When NTi is calculated with r²SCAN, the volume of the unit cell is 75.76 Å³ and the number of atoms in the cell is 8.
When orthorhombic CdSSeZn (space group Pmm2, orthorhombic) is calculated with r²SCAN, the volume of the unit cell is 95.82 Å³ and the number of formula units Z is 1.
When Cd2AlIn3O8 (space group R-3m) is calculated with r²SCAN, the volume of the unit cell (hexagonal axes) is 545.5 Å³ and the number of formula units Z is 3.
We ran r2SCANh on monoclinic BGa3N4 (space group Cm, monoclinic) and found that its volume of the unit cell is 157.8 Å³ and its number of formula units Z is 2.